Simulation summary

Task: estimate the r²SCAN with spin-orbit coupling, self-consistent result for VReCl6 [P312, trigonal].
Answer: magnetic anisotropy constant K (r²SCAN, self-consistent) -4.32 MJ/m³ and magnetocrystalline anisotropy energy (MAE) per magnetic atom from self-consistent r²SCAN calculations -2.676 meV

Q: What does r²SCAN with spin-orbit coupling, self-consistent give for Ba2MnPoO6 [Fm-3m]?
A: The magnetic anisotropy constant K (r²SCAN, self-consistent) is 0.45 MJ/m³ and the magnetocrystalline anisotropy energy (MAE) per magnetic atom from self-consistent r²SCAN calculations is 0.396 meV.

Task: estimate the r²SCAN with spin-orbit coupling, self-consistent result for Heusler Ir2MnAl [Fm-3m, cubic].
Answer: magnetic anisotropy constant K (r²SCAN, self-consistent) 5.22 MJ/m³ and magnetocrystalline anisotropy energy (MAE) per magnetic atom from self-consistent r²SCAN calculations 1.788 meV

Q: What does r²SCAN with spin-orbit coupling, self-consistent give for Mn2NI [R-3m, rhombohedral]?
A: The magnetic anisotropy constant K (r²SCAN, self-consistent) is -0.50 MJ/m³ and the magnetocrystalline anisotropy energy (MAE) per magnetic atom from self-consistent r²SCAN calculations is -0.106 meV.

Task: estimate the r²SCAN with spin-orbit coupling, self-consistent result for ThCo2 [P6/mmm].
Answer: magnetic anisotropy constant K (r²SCAN, self-consistent) 7.45 MJ/m³ and magnetocrystalline anisotropy energy (MAE) per magnetic atom from self-consistent r²SCAN calculations 1.303 meV